DFT results

formula; space group; experiment; functional; remark; result
VMgLa2O6; #148; -; r2SCAN meta-GGA; -; "largest local moment 0.78 μB; magnetisation μ0M 0.10 T; min(E_non-FM) − EFM 5 meV per magnetic atom"
V2MgSe4; #119; -; r2SCAN+rVV10; -; "largest local moment 1.88 μB; magnetisation μ0M 0.30 T"
CrNbAs2; #164; -; r2SCAN meta-GGA; -; "largest local moment 3.05 μB; magnetisation μ0M 0.57 T; abs((N_↑ − N_↓)/(N_↑ + N_↓)) at EF 22 %; min(E_non-FM) − EFM 16 meV per magnetic atom"
AuTi3O; #221; -; r2SCAN meta-GGA; -; "largest local moment 0.40 μB; magnetisation μ0M 0.32 T; abs((N_↑ − N_↓)/(N_↑ + N_↓)) at EF 56 %; min(E_non-FM) − EFM 16 meV per magnetic atom"
Co3Sc2Si; #194; -; r2SCAN meta-GGA; -; "largest local moment 1.44 μB; magnetisation μ0M 0.00 T; abs((N_↑ − N_↓)/(N_↑ + N_↓)) at EF 0.00 %; min(E_non-FM) − EFM -6 meV per magnetic atom"
CaLa3Mg5; I41/amd; -; r2SCAN meta-GGA; the magnetic order is undecided; "largest local moment 0.16 μB; magnetisation μ0M 0.00 T; abs((N_↑ − N_↓)/(N_↑ + N_↓)) at EF 0.00 %; min(E_non-FM) − EFM -2 meV per magnetic atom"
Sn3VMo3SbO16; Cmm2; -; r2SCAN meta-GGA; the magnetic order is undecided; "largest local moment 1.50 μB; magnetisation μ0M 0.14 T; abs((N_↑ − N_↓)/(N_↑ + N_↓)) at EF 25 %; min(E_non-FM) − EFM -22 meV per magnetic atom"
V2Tm2O7; #4; -; r2SCAN+U; "4f moments left out; the magnetic order is undecided"; "largest local moment 0.79 μB; magnetisation μ0M 0.10 T; min(E_non-FM) − EFM -9 meV per magnetic atom"
Fe6Ga2B; Fm-3m; -; r2SCAN meta-GGA; -; "largest local moment 2.47 μB; magnetisation μ0M 1.61 T; abs((N_↑ − N_↓)/(N_↑ + N_↓)) at EF 59 %"
Sn5Ce2; #65; -; r2SCAN+rVV10; the magnetic order is undecided; "largest local moment 0.97 μB; magnetisation μ0M 0.00 T; abs((N_↑ − N_↓)/(N_↑ + N_↓)) at EF 0.00 %; min(E_non-FM) − EFM -2 meV per magnetic atom"
Fe4S3; #33; -; r2SCAN+rVV10; -; "largest local moment 2.97 μB; magnetisation μ0M 0.00 T"
Nb3AlO6; #1; -; r2SCAN meta-GGA; -; "largest local moment 0.21 μB; magnetisation μ0M 0.00 T"
SrV11As8O35; P4; -; r2SCAN+U; the magnetic order is undecided; "largest local moment 0.71 μB; magnetisation μ0M 0.02 T; min(E_non-FM) − EFM -6 meV per magnetic atom"
FeAs3; #14; -; r2SCAN meta-GGA; -; "largest local moment 0.50 μB; magnetisation μ0M 0.00 T; min(E_non-FM) − EFM -36 meV per magnetic atom"
Al3Mn2; #139; -; r2SCAN meta-GGA; -; "largest local moment 3.07 μB; magnetisation μ0M 0.00 T; abs((N_↑ − N_↓)/(N_↑ + N_↓)) at EF 0.00 %; min(E_non-FM) − EFM -28 meV per magnetic atom"
CoFe3; #123; CoFe3 (phase not stated): saturation magnetisation = 2.504 T (298 K); r2SCAN meta-GGA; -; "largest local moment 2.90 μB; magnetisation μ0M 2.50 T; abs((N_↑ − N_↓)/(N_↑ + N_↓)) at EF 22 %"